With r2SCAN meta-GGA, we obtain for Lu2Ba2O5 (space group Ima2, no. 46) a refractive indices for light polarised (along a) of 1.947, a refractive indices for light polarised (along b) of 1.951 and a refractive indices for light polarised (along c) of 1.941.
Calculations on SnGaAgSe4 (space group I-4, no. 82) with r2SCAN meta-GGA yield a refractive indices for light polarised (across c) of 2.740 and a refractive indices for light polarised (along c) of 2.788.
With r2SCAN meta-GGA, we obtain for AlGaP2 (space group I-42d, no. 122) a refractive indices for light polarised (across c) of 2.879 and a refractive indices for light polarised (along c) of 2.879.
Calculations on AgMg2GaS4 (space group I-42m) with r2SCAN meta-GGA yield a refractive indices for light polarised (across c) of 2.204 and a refractive indices for light polarised (along c) of 2.141.
With r2SCAN meta-GGA, we obtain for AlCaPO (space group Pmc21, no. 26) a refractive indices for light polarised (along a) of 2.314, a refractive indices for light polarised (along b) of 2.184 and a refractive indices for light polarised (along c) of 2.193.
With r2SCAN meta-GGA, we obtain for SnAg2BaTeS3 (space group P1, no. 1) a refractive indices for light polarised (at θ = 80° from z and φ = −149° from x) of 2.470, a refractive indices for light polarised (at θ = 62° from z and φ = 116° from x) of 2.636 and a refractive indices for light polarised (at θ = 30° from z and φ = −42° from x) of 2.758.